BiGeTe3 (Cmc21), temperature: 900, bands: hse06, doping: 20
functional: Boltzmann transport at a constant relaxation time (r²SCAN's bands fitted to HSE06's, with spin-orbit coupling)
CRTA Seebeck coefficient α at a p-type carrier density of 10²⁰ cm⁻³ and 900 K: 187 μV K⁻¹
conductivity effective mass at a hole concentration of 10²⁰ cm⁻³ and 900 K: 0.70 m0
complexity factor (p-type, 10²⁰ carriers/cm³, 900 K): 0.9
(S²σ)_max for hole doping (CRTA, τ = 10 fs, T = 900 K): 15.8 μW/(cm K²)
(S²σ)_max for hole doping along the highest-PF axis (CRTA, τ = 10 fs, T = 900 K): 20.2 μW/(cm K²)
ratio of the maximum p-type power factor along the best axis to the worst-axis power factor at the same carrier concentration and 900 K: 2.5